Computed values

Within r2SCAN+U, SrMnO2Br (No. 63) is found to have a field gradient Vzz (Br) of 2.20 ×10²¹ V/m², a field gradient's asymmetry (Br) of 0.20, a quadrupole coupling size (Br) of 16.4 MHz and a highest NQR line (Br) of 8.25 MHz.
Within r2SCAN, La2Ga2Al (No. 12) is found to have a field gradient Vzz (Al) of 0.55 ×10²¹ V/m², a field gradient's asymmetry (Al) of 0.76, a quadrupole coupling size (Al) of 1.95 MHz and a highest NQR line (Al) of 0.536 MHz.
Within r2SCAN, ScAg2Si2 (No. 139) is found to have a field gradient Vzz (Si) of -0.25 ×10²¹ V/m² and a field gradient's asymmetry (Si) of 0.00.
Within r2SCAN, C15 Laves phase CeMg2 (Fd-3m) is found to have a field gradient Vzz (Mg) of 0.73 ×10²¹ V/m², a field gradient's asymmetry (Mg) of 0.16, a quadrupole coupling size (Mg) of 3.51 MHz and a highest NQR line (Mg) of 1.05 MHz.
Within r2SCAN, Ga3SiCN3 (No. 6) is found to have a field gradient Vzz (Si) of -2.82 ×10²¹ V/m², a field gradient's asymmetry (Si) of 0.46, a field gradient Vzz (C) of 0.40 ×10²¹ V/m² and a field gradient's asymmetry (C) of 0.74.
Within r2SCAN+rVV10, NaAgCaBr4 (Imma) is found to have a field gradient Vzz (Ca) of -1.00 ×10²¹ V/m², a field gradient's asymmetry (Ca) of 0.70, a quadrupole coupling size (Ca) of 0.983 MHz and a highest NQR line (Ca) of 0.200 MHz.
Within r2SCAN, Sr2UNpN6 (No. 12) is found to have a field gradient Vzz (Sr) of -2.17 ×10²¹ V/m², a field gradient's asymmetry (Sr) of 0.12, a quadrupole coupling size (Sr) of 16.0 MHz and a highest NQR line (Sr) of 2.67 MHz.
Within r2SCAN, Zn6InGa2 (No. 123) is found to have a field gradient Vzz (In) of 5.35 ×10²¹ V/m², a field gradient's asymmetry (In) of 0.00, a quadrupole coupling size (In) of 99.9 MHz, a highest NQR line (In) of 16.7 MHz, a field gradient Vzz (Ga) of -2.38 ×10²¹ V/m² and a field gradient's asymmetry (Ga) of 0.00.
C9H14Cl2OTi (No. 4) was studied in r2SCAN+rVV10, where its field gradient Vzz (Ti) equals -4.29 ×10²¹ V/m², its field gradient's asymmetry (Ti) equals 0.78, its quadrupole coupling size (Ti) equals 25.6 MHz, its highest NQR line (Ti) equals 5.13 MHz, its field gradient Vzz (O) equals -17.7 ×10²¹ V/m² and its field gradient's asymmetry (O) equals 0.78.
Within r2SCAN, Y(TeO3)Cl (No. 62) is found to have a field gradient Vzz (Y) of -8.84 ×10²¹ V/m², a field gradient's asymmetry (Y) of 0.37, a field gradient Vzz (Te) of -46.6 ×10²¹ V/m², a field gradient's asymmetry (Te) of 0.29, a field gradient Vzz (Cl) of 4.33 ×10²¹ V/m² and a field gradient's asymmetry (Cl) of 0.13.
Within r2SCAN+rVV10, BaPbMnSe3 (No. 63) is found to have a field gradient Vzz (Ba) of -3.86 ×10²¹ V/m², a field gradient's asymmetry (Ba) of 0.28, a quadrupole coupling size (Ba) of 22.0 MHz, a highest NQR line (Ba) of 11.1 MHz, a field gradient Vzz (Pb) of 4.04 ×10²¹ V/m² and a field gradient's asymmetry (Pb) of 0.31.
Ti3Rh6Al (No. 11) was studied in r2SCAN, where its field gradient Vzz (Al) equals -1.08 ×10²¹ V/m², its field gradient's asymmetry (Al) equals 0.84, its quadrupole coupling size (Al) equals 3.83 MHz and its highest NQR line (Al) equals 1.04 MHz.
Within r2SCAN+rVV10, C3H7MgNO7 (No. 19) is found to have a field gradient Vzz (N) of 8.91 ×10²¹ V/m², a field gradient's asymmetry (N) of 0.14, a quadrupole coupling size (N) of 4.40 MHz, a highest NQR line (N) of 3.46 MHz, a field gradient Vzz (Mg) of -0.41 ×10²¹ V/m² and a field gradient's asymmetry (Mg) of 0.55.
Sr2ZnRhO6 (No. 87) was studied in r2SCAN, where its field gradient Vzz (Sr) equals -4.11 ×10²¹ V/m², its field gradient's asymmetry (Sr) equals 0.00, its quadrupole coupling size (Sr) equals 30.3 MHz, its highest NQR line (Sr) equals 5.05 MHz, its field gradient Vzz (Zn) equals 1.38 ×10²¹ V/m² and its field gradient's asymmetry (Zn) equals 0.00.
Within r2SCAN+U+rVV10, RbFeCl4 (No. 62) is found to have a field gradient Vzz (Rb) of -2.55 ×10²¹ V/m², a field gradient's asymmetry (Rb) of 0.00, a quadrupole coupling size (Rb) of 8.22 MHz, a highest NQR line (Rb) of 4.11 MHz, a field gradient Vzz (Fe) of -0.79 ×10²¹ V/m² and a field gradient's asymmetry (Fe) of 0.13.
YSc2In (I-4m2) was studied in r2SCAN, where its field gradient Vzz (Y) equals 1.07 ×10²¹ V/m², its field gradient's asymmetry (Y) equals 0.00, its field gradient Vzz (In) equals 5.92 ×10²¹ V/m², its field gradient's asymmetry (In) equals 0.00, its quadrupole coupling size (In) equals 110 MHz and its highest NQR line (In) equals 18.4 MHz.